Computed values

| Formula | Space group | Method | Result |
|---|---|---|---|
| wurtzite AlP | No. 186 | PBEsol | volume of the conventional unit cell (Z = 2) 81.72 Å³ |
| BaIn2O4 | No. 11 | r2SCAN | volume of the conventional unit cell (14 atoms) 220.4 Å³ |
| Co3BeSi4 | No. 71 | r2SCAN | unit cell volume (32 atoms) 368.6 Å³ |
| SiS2 | No. 140 | HSE06 | cell volume V (12 atoms) 213.1 Å³; volume per atom 17.76 Å³ |
| YMnFe4 | No. 216 | r2SCAN | volume of the conventional unit cell (24 atoms) 358.6 Å³ |
| YHg | No. 221 | WC | conventional cell volume (2 atoms) 49.56 Å³; volume per atom 24.78 Å³ |
| Tl4SIF | P21/m | r2SCAN+rVV10 | unit cell volume 414.8 Å³; number of formula units Z 2 |
| wurtzite BAs | P63mc | HSE06 | cell volume V 54.22 Å³; number of atoms in the cell 4 |
| Ca2In9Sn | P4/mmm | r2SCAN | unit cell volume 314.0 Å³; number of atoms in the cell 12 |
| La8GaAl7O24 | No. 148 | HSE06 | volume of the unit cell (hexagonal axes, 120 atoms) 1314 Å³ |
| WAlO4 | Cmmm | SCAN | unit cell volume (12 atoms) 117.9 Å³; volume per atom 9.828 Å³ |
| Al2CO | P-6m2 | r2SCAN | cell volume (4 atoms) 41.57 Å³ |
| Sc3SbSe2 | No. 166 | r2SCAN | volume of the conventional unit cell (hexagonal axes) 403.0 Å³; number of atoms in the cell 18 |
| Cs2HfF6 | No. 164 | PBEsol | unit cell volume 173.0 Å³; number of atoms in the cell 9 |
| B2 MgAg | Pm-3m | PBEsol | unit-cell volume 35.39 Å³; number of atoms in the cell 2; volume per atom 17.70 Å³ |
| ScCr5 | No. 12 | PET-OMat-S (machine-learned potential) | unit cell volume 154.5 Å³; number of atoms in the cell 12 |
| GeSiCSn | No. 8 | PET-MAD-S 1.6 (machine-learned potential) | cell volume 292.1 Å³; number of atoms in the cell 16 |
| Y4Sb2Se3 | No. 215 | PBE | cell volume (Z = 1) 329.5 Å³ |
| Re2AlGaSi2 | No. 51 | PBEsol | cell volume 162.1 Å³; number of atoms in the cell 12 |
| Ta2Pt3Se4S4 | No. 55 | r2SCAN+rVV10 | cell volume (26 atoms) 540.8 Å³; volume per atom 20.80 Å³ |
| Zn5S2SeTe2 | C2/m | PET-OMat-S (machine-learned potential) | volume of the unit cell 419.7 Å³; number of atoms in the cell 20 |
| C6H14O5 | C2 | HSE06+D3(BJ) | volume of the conventional unit cell 383.0 Å³; number of formula units Z 2; volume per atom 7.660 Å³ |
| GaAlN2 | No. 156 | MACE-MPA-0 (machine-learned potential) | unit cell volume 44.81 Å³; number of atoms in the cell 4 |
| YAlO3 | No. 8 | MACE-MPA-0 (machine-learned potential) | unit cell volume 253.5 Å³; number of atoms in the cell 20; volume per atom 12.68 Å³ |